formula	space group	theory	result
wurtzite gallium monophosphide	P6_3mc, no. 186	LDA	unit cell volume (4 atoms) 78.46 Å³
TaPt6Ga	Amm2	MACE-MPA-0 (machine-learned potential)	volume of the conventional unit cell 748.6 Å³; number of atoms in the cell 48